DFT results

* Mn3Li2S4 (Pban): r2SCAN+rVV10 volume of the conventional unit cell 359.5 Å³, number of formula units Z 2
* Sc4Mg3 (Fmmm): PET-MAD-S 1.6 (machine-learned potential) unit cell volume 673.9 Å³, number of formula units Z 4
* HgCd3Te4 (Pm-3m): DFT-LDA unit-cell volume 213.1 Å³, number of atoms in the cell 8
* Rb2AsBr5 (I4mm): r2SCAN meta-GGA cell volume V 591.1 Å³, number of formula units Z 2, volume per atom 36.94 Å³
* Sc2TlAsSe2 (P-3m1): rev-vdW-DF2 unit-cell volume (Z = 1) 143.0 Å³
* Ag4LaLi3 (R-3m): r2SCAN meta-GGA cell volume V (hexagonal axes, 24 atoms) 469.4 Å³
* Ga4Co7Nb4 (I-42m): r2SCAN meta-GGA cell volume 403.2 Å³, number of formula units Z 2, volume per atom 13.44 Å³
* TiHS (P-6m2): r2SCAN meta-GGA unit cell volume 32.07 Å³, number of formula units Z 1, volume per atom 10.69 Å³
* VI2 (P-3m1): DFT-LDA cell volume 89.57 Å³, number of atoms in the cell 3
* MgCu5 (P-62m): EAM (force field) conventional cell volume (Z = 1) 84.88 Å³
* AlIn2N2Sb (Imm2): DFT (PBE) cell volume 234.3 Å³, number of formula units Z 2
* NiTaGe (P-62m): DFT (PBEsol) cell volume V 125.1 Å³, number of atoms in the cell 9
* InNaBr4 (P212121): r2SCAN+rVV10 unit cell volume (24 atoms) 751.9 Å³
* Ni3Cr (Pmmm): MEAM (force field) unit cell volume 44.58 Å³, number of formula units Z 1, volume per atom 11.15 Å³
* VCsI3 (Pm-3m): r2SCAN+rVV10 cell volume (5 atoms) 187.0 Å³
* Ga2ZnAg (Cmcm): PET-MAD-S 1.6 (machine-learned potential) unit-cell volume (16 atoms) 286.5 Å³, volume per atom 17.91 Å³
* IrMgNaO4 (Imma): r2SCAN meta-GGA cell volume V 339.4 Å³, number of atoms in the cell 28, volume per atom 12.12 Å³
* Ti2CN (Cmmm): PET-OMat-S (machine-learned potential) volume of the unit cell 79.04 Å³, number of atoms in the cell 8
* wurtzite HgTe: DFT-LDA conventional cell volume 134.5 Å³, number of atoms in the cell 4
* ZnPt2Gd (Fm-3m): DFT (PBE) unit cell volume 297.9 Å³, number of atoms in the cell 16
* Ta8Ge (I4/mmm): r2SCAN meta-GGA conventional cell volume 318.8 Å³, number of formula units Z 2
* Ga3InAs2P2 (Pmm2): N12 unit cell volume 178.8 Å³, number of formula units Z 1
* TaBaO3 (Pm-3m): BEEF-vdW cell volume V 70.56 Å³, number of atoms in the cell 5
* SrCu2Ge (R-3m): SCAN unit-cell volume (hexagonal axes) 240.1 Å³, number of formula units Z 3, volume per atom 20.01 Å³